First-principles data

We ran CAM-B3LYP on BaSr2NiSi2O8 in P-3m1 (remark: another spin order may be lower) and found that its net moment per formula unit is 2.00 μB.

We ran r2SCANh on TlTaO₃ in Pm-3m, No. 221 and found that its net moment per formula unit is 0.00 μB.